First-principles data

crystal & space group & case & functional & surface electron affinity [eV] & measured \\
\hline
beta-Ge3N4 & P63/m & (11-20) surface, ending in half a plane of N over Ge, from the bulk band edges & r2SCAN meta-GGA & 3.72 & - \\
kesterite Ag2ZnGeS4 & I-4 & (112) surface, ending in S over Ag2ZnGe, from the bulk band edges & HSE06 hybrid DFT & 5.37 & - \\
SrTiO3 & P4mm & (100) surface, ending in SrO over TiO2, from the bulk band edges & HSE06 hybrid DFT & 0.99 & SrTiO3 (Pm-3m): surface electron affinity = 3.9 eV \\
(010) Ca2CoIrO6 surface & P21/c & top layer O, then O, pattern: 1 of 2 that end so, from the bulk band edges & HSE06 hybrid DFT & 5.25 & - \\